compound & symmetry & method & longitudinal sound speed of a polycrystal [km/s] & shear sound speed of a polycrystal [km/s] & Debye temperature from the elastic constants [K] \\
\hline
Pt$_{3}$EuCa$_{2}$P$_{3}$ & P-62m & PBE, from the elastic constants & 4.16 & 2.12 & 256 \\
ZrScN$_{2}$ & P4/mmm & PBEsol, from the elastic constants & 9.03 & 5.50 & 802 \\
Ti6PdSb2 & P-62m & PBEsol, from the elastic constants & 5.71 & 3.08 & 393 \\
rhodium trifluoride & R-3c & r²SCAN, from the elastic constants & 4.62 & 2.65 & 365 \\
Cs2K2ZnP2 & R-3m & r²SCAN+rVV10, from the elastic constants & 3.01 & 1.65 & 160 \\
NaAgO2 & Pnma & r²SCAN+rVV10, from the elastic constants & 4.60 & 2.49 & 342 \\
rubidium hexachloroplumbate & Fm-3m & r²SCAN+rVV10, from the elastic constants & 2.83 & 1.56 & 167 \\
URb$_{4}$O$_{5}$ & I4 & r²SCAN, from the elastic constants & 2.82 & 1.61 & 189 \\
TiFeCoAl & F-43m & PBEsol, from the elastic constants & 7.65 & 4.52 & 655 \\
Ba2Cu2ThS5 & C2/m & r²SCAN, from the elastic constants & 4.11 & 2.34 & 266 \\
arsenopyrite iron arsenic sulfide & - & r²SCAN, from the elastic constants & 7.17 & 4.53 & 610 \\